Calculations on K$_{2}$Ni$_{2}$(TeO$_{3}$)$_{3}$ (R3m) with r2SCAN+U yield a mass density of 4.76 g/cm³ and an energy above the lowest-energy combination of other phases of 42 meV per atom.

With rev-vdW-DF2, we obtain for SiI$_{3}$ (hexaiododisilane) (R$\bar{3}$) a mass density of 4.17 g/cm³ and an energy above the lowest-energy combination of other phases of -17 meV per atom.

Calculations on Zr$_{2}$SnH$_{4}$ (I4/mcm) with r2SCAN yield a mass density of 6.56 g/cm³, an energy above the lowest-energy combination of other phases of 219 meV per atom, a cohesive energy (E$_{coh}$) of 3.75 eV/atom and an electronic density of states at the Fermi level N(E$_{F}$) of 0.35 per eV per atom.

Calculations on FeF3 (P-62c) with r2SCAN+U yield a mass density of 3.90 g/cm³ and an energy above the lowest-energy combination of other phases of 121 meV per atom. As measured, FeF3 (R-3c) has a density of 3.52 g/cm³ (293 K).